Computed values

formula & space group & case & functional & strain energy E$_{s}$ [meV atom⁻¹] & direction-averaged in-plane stress σ$_{ip}$ (positive for tension) [GPa] \\
\hline
N-Nb2O5 & C2/m & +1% biaxial strain in the (001) plane & CHGNet 0.3.0 (machine-learned potential) & 2.817 & 3.042 \\